Simulation summary

We ran GFN1-xTB (tight binding) on GeSiC2 (P-6m2) (remark: doubtful: it relaxed to a cell whose proportions differ from the given one's by over 8%) and found that its volume of the unit cell is 72.96 Å³ and its number of formula units Z is 1.
When CuNiPtO<sub>4</sub> (Imma) is calculated with r²SCAN+U, the cell volume V is 307.2 Å³ and the number of atoms in the cell is 28.